Ag$_3$ZnO$_2$ in Pc / r2SCAN / E$_f$ -0.58 eV per atom
Li$_2$TlPuO$_6$ in R3 / r2SCAN / hull distance 65 meV/atom / cohesive energy E$_c$ 4.47 eV per atom / ρ$_{calc}$ 7.74 g cm⁻³ / energy of formation including the spin-orbit interaction -1.972 eV per atom
SnV2Br6 in C2/m / r²SCAN+U+rVV10 / per-atom electron population of the occupied Sn(5s) states 2.0 / occupied Sn 5s band center relative to the valence band maximum -5.56 eV / per-atom electron population of the occupied Sn(5p) states 1.5 / per-atom electron population of the occupied V(3d) states 3.7 / occupied V 3d band center relative to the valence band maximum -1.09 eV / per-atom electron population of the occupied Br(4p) states 5.4
spinel magnesium gallium oxide, temperature: 300 / Boltzmann equation in r²SCAN / lattice thermal conductivity (κ$_{xx}$ + κ$_{yy}$ + κ$_{zz}$)/3 at 300 K (r2SCAN, BTE) 22.45 W/(m·K) / smallest principal value of the lattice thermal conductivity tensor at 300 K calculated with the r²SCAN functional 22.5 W/(m·K) / max-to-min anisotropy ratio of the phonon thermal conductivity at 300 K from r²SCAN BTE calculations 1.00 / average relative linewidth ⟨Γ/ω⟩ at 300 K from the r2SCAN phonon Boltzmann equation 1.43 % / proportion of κ$_L$ due to wave-like phonon tunnelling at 300 K (Boltzmann equation, r2SCAN) 3.55 % [lab value: thermal conductivity 16.26 W/(m K) (spinel, single crystal, 298 K)]
Tb(SeO$_3$)Cl in Pnma, at 300 kelvin / r2SCAN / median phonon group velocity (heat-carrying modes, minimum-κ direction) 1.5 km/s / median τ$_{ph}$ (heat carriers, lowest-κ direction) 8.5 ps
VPt$_4$Ni$_3$Si$_4$ in Pm / BEEF-vdW (remark: doubtful: it includes the strain energy of another functional's geometry) / E$_f$ -0.55 eV per atom
β-niobium hemicarbide / r2SCAN / Drude plasma energy 3.1 eV / rms Fermi velocity √⟨v_F²⟩ 0.39 ×10⁶ m/s / logarithmic average phonon frequency ω$_{log}$ 24 meV / ħω̄_2 33 meV / product λ⟨ω²⟩ of electron-phonon coupling strength and mean-square phonon energy 360 meV² / phonon energy at which the cumulative electron-phonon coupling λ(ω) reaches half its total 22 meV
Fe$_{14}$AlSn in Cmmm, ε$_{biax}$ = -1% in the (010) plane / CHGNet 0.3.0 (machine-learned potential) / volume per atom 12.0 Å³/atom
LaPtAl$_2$Ge in I4mm / r2SCAN (remark: metallic, and in good metals electrons carry most of the heat) / bulk modulus divided by modulus of rigidity 1.73 / longitudinal speed of sound 4.85 km/s / transverse speed of sound 2.77 km/s / mean sound speed 3.08 km/s / characteristic Debye temperature Θ 338 K / κ$_L$,min 0.78 W/(m·K)
Nb2Al in P42/mnm, at 600 K / r2SCAN / frequency below which phonons contribute 50% of κ$_L$ 80 1/cm / frequency below which phonons contribute 90% of κ$_L$ 130 1/cm
trilead tetraoxide in Pbam, ε$_{biax}$ = +1.5% in the (100) plane / AK13 / direction-averaged optical dielectric constant 5.362 / isotropically averaged refractive index n(λ → ∞) 2.316 [lab value: unstrained Pb3O4 (P42/mbc): refractive index 2.4 (pigment, visible light)]
Ti$_4$NbNi$_3$Ge$_4$ in Pm, nickel-site gold (3-fold site), substitution level 1/6 / PBEsol / ΔE$_{sub}$ 0.55 eV
SrMgIn$_3$ in I$\bar{4}$m2 / PBEsol / phonon-limited electrical resistivity at 300 K in the lowest-resistivity direction 17.32 μΩ cm / electrical resistivity anisotropy ratio (max/min) 2.01 / phonon contribution to the electrical resistivity at 77 K (Ziman formula) 4.46 μΩ cm / phonon-limited TCR at 300 K 0.344 % per K / Drude relaxation time at 300 K 13.0 fs / DFT-PBEsol intraband plasma frequency 4.25 eV
NbGa2 in Cmmm / r2SCAN / magnetic moment per atom 0.00 μ_B/atom
manganese monouranate in Imma, at 300 kelvin / r²SCAN+U / κ$_L$ ∥ a (within one 100 nm grain) 5.3 W/(m·K) / b-axis lattice thermal conductivity of a single 100 nm grain 6.5 W/(m·K) / lattice contribution to the thermal conductivity along c within one grain of size 100 nm 3.8 W/(m·K)
SrAgScTe3 in Cmcm / r²SCAN+rVV10 / hull distance 36 meV/atom / cohesive energy E$_c$ 4.09 eV per atom / ρ$_{calc}$ 5.99 g cm⁻³ / energy of formation including the spin-orbit interaction -1.273 eV per atom
TlTaS$_3$ in Pnma, tantalum-site tungsten, at the chemical potential limit most favorable to the defect / r²SCAN with HSE06 band edges / defect formation energy E^f for a mid-gap Fermi level 0.91 eV
6H-carborundum in P6$_3$mc, silicon-site boron, Wyckoff site 2b, x = 1/3, y = 2/3, z = 0.17 / HSE06 (remark: further charges may be stable) / (1+/0) thermodynamic transition level above the valence band edge 0.27 eV / donor ionization energy (1+/0) 2.65 eV / acceptor ionization energy (0/1-) 0.37 eV / (0/1-) thermodynamic transition level below the conduction band edge 2.54 eV [lab value: SiC (6H, P63mc): defect level above the valence band 0.73 eV (for B, acceptor, optical ionisation), defect level above the valence band 0.35 eV (for B, acceptor)]
EuAuAs in P6$_3$/mmc / r²SCAN+U / average spin moment per Eu atom including induced moments 6.98 μ_B
Ti$_3$VN in Pm$\bar{3}$m / r2SCAN / reflectivity (450 nm) 52 % / reflectivity (550 nm) 51 % / reflectivity (633 nm) 49 % / reflectivity (650 nm) 49 %
CaC2-type cerium dicarbide, (110) surface plane, 13.1 Å thin film / HSE06 (remark: doubtful: it includes the strain energy of another functional's geometry) / E$_{surf}$ 0.81 J m⁻²
CaHCl$_3$ in P2$_1$/c / r²SCAN+rVV10 / VB1–VB2 splitting 0.03 eV
K2Li2PtO4 in C2/m, -0.5% uniaxial strain along [001] / PBEsol (remark: without LO-TO splitting) / ω$_{max}$(Γ) 707 1/cm
CePaSi2O8 in I-4m2 / r2SCAN / Ce-site μ$_{spin}$ magnitude (incl. SOC) 0.71 μ_B / Pa-site μ$_{spin}$ magnitude (incl. SOC) 0.13 μ_B / total spin moment (SOC included) 0.90 μB per formula unit